Simulation summary

formula  symmetry  method  D_calc [g/cm³]  energy above the lowest-energy combination of other phases [meV atom⁻¹]  cohesive energy [eV/atom]
tetragonal K2O4U  I4/mmm  r2SCAN+rVV10  5.15  -62  5.62